At the hybrid DFT (HSE06) level, Ti_Ga in rhombohedral ZnInGaO₄ in R3m, No. 160 (remark: further charges may be stable) shows a transition level ε(+1/0) measured from the VBM of 3.00 eV and a transition level ε(+1/0) measured down from the CBM of 0.03 eV. At the hybrid DFT (HSE06) level, Te_Cd in cubic Cd₃BeTe₄ in P4̄3m, No. 215 shows a transition level ε(+2/+1) measured from the VBM of 0.24 eV, a transition level ε(+2/+1) measured down from the CBM of 1.86 eV, a transition level ε(+1/0) measured from the VBM of 0.47 eV, a transition level ε(+1/0) measured down from the CBM of 1.63 eV, a transition level ε(0/-2) measured from the VBM of 1.46 eV and a transition level ε(0/-2) measured down from the CBM of 0.64 eV. At the DD-RSH-CAM level, Li on Zn's site in ZnRhF5 in C2/c (remark: further charges may be stable) shows a transition level ε(0/-1) measured from the VBM of 2.46 eV and a transition level ε(0/-1) measured down from the CBM of 4.18 eV. According to hybrid DFT (HSE06), Mn_Te in orthorhombic TeO₂ in Fdd2, No. 43 has a transition level ε(+2/+1) measured from the VBM of 0.01 eV, a transition level ε(+2/+1) measured down from the CBM of 4.39 eV, a transition level ε(+1/0) measured from the VBM of 0.33 eV, a transition level ε(+1/0) measured down from the CBM of 4.07 eV, a transition level ε(0/-1) measured from the VBM of 1.04 eV and a transition level ε(0/-1) measured down from the CBM of 3.36 eV.